First-principles data

At the r²SCAN+U+rVV10 level, KTl2VCl6 (space group R-3) shows a nearest-neighbour V–Cl distance of 2.39 angstrom, a nearest-neighbour K–Cl distance of 3.01 angstrom and a nearest-neighbour Tl–Cl distance of 3.21 angstrom.
At the r2SCAN level, BaPtZnIn2 (space group P4/nmm) shows a nearest-neighbour Pt–In distance of 2.72 angstrom, a nearest-neighbour Zn–In distance of 2.79 angstrom and a nearest-neighbour Ba–In distance of 3.59 angstrom.
According to r2SCAN, Y6Al2O (space group Fm-3m) has a nearest-neighbour Y–O distance of 2.37 angstrom and a nearest-neighbour Y–Al distance of 3.38 angstrom.
At the r2SCAN level, Zr4C2PS (space group P-6m2) shows a nearest-neighbour Zr–C distance of 2.33 angstrom, a nearest-neighbour Zr–P distance of 2.67 angstrom and a nearest-neighbour Zr–S distance of 2.69 angstrom.
At the r²SCAN+rVV10 level, KCeCdSe3 (space group Cmcm) shows a nearest-neighbour Cd–Se distance of 2.60 angstrom, a nearest-neighbour Ce–Se distance of 2.99 angstrom and a nearest-neighbour K–Se distance of 3.33 angstrom.
At the r²SCAN+rVV10 level, Ti2IrTe6 (space group C2/m) shows a nearest-neighbour Ti–Te distance of 2.65 angstrom and a nearest-neighbour Ir–Te distance of 2.69 angstrom.
According to r2SCAN, MoCrPd6 (space group P4/mmm) has a nearest-neighbour Mo–Pd distance of 2.73 angstrom, a dNN(Pd–Pd) of 2.73 angstrom and a nearest-neighbour Cr–Pd distance of 2.76 angstrom.
According to r²SCAN+U, Rb3Sr2NpO6 (space group C2/m) has a nearest-neighbour Np–O distance of 2.18 angstrom, a nearest-neighbour Sr–O distance of 2.54 angstrom and a nearest-neighbour Rb–O distance of 2.85 angstrom.
According to r2SCAN, CaYAu4 (space group Amm2) has a nearest-neighbour Y–Au distance of 2.94 angstrom, a dNN(Au–Au) of 2.95 angstrom and a nearest-neighbour Ca–Au distance of 2.97 angstrom.
At the r²SCAN+rVV10 level, C3H2O4 (space group P4_12_12) shows a nearest-neighbour C–H distance of 1.09 angstrom and a nearest-neighbour C–O distance of 1.20 angstrom.
At the r²SCAN+rVV10 level, C31H34Co3O6P3 (space group P1) shows a nearest-neighbour H–C distance of 1.08 angstrom, a nearest-neighbour C–O distance of 1.15 angstrom, a dNN(C–C) of 1.39 angstrom, a nearest-neighbour Co–C distance of 1.74 angstrom and a nearest-neighbour C–P distance of 1.82 angstrom.
According to r²SCAN+rVV10, lanthanum triiodide (space group Cmcm) has a nearest-neighbour La–I distance of 3.19 angstrom.
According to r2SCAN, Sc2PdAl3 (space group R-3m) has a nearest-neighbour Pd–Al distance of 2.62 angstrom and a nearest-neighbour Sc–Al distance of 3.06 angstrom.
According to r²SCAN+rVV10, NiIrSe4 (space group C2/m) has a nearest-neighbour Ni–Se distance of 2.40 angstrom and a nearest-neighbour Ir–Se distance of 2.47 angstrom.
At the r2SCAN level, KSmHP3O10 (space group P-1) shows a nearest-neighbour H–O distance of 1.01 angstrom, a nearest-neighbour P–O distance of 1.49 angstrom, a nearest-neighbour Sm–O distance of 2.35 angstrom and a nearest-neighbour K–O distance of 2.70 angstrom.
According to r2SCAN, Ag3NbO4 (space group C2/c) has a nearest-neighbour Nb–O distance of 1.85 angstrom and a nearest-neighbour Ag–O distance of 2.15 angstrom.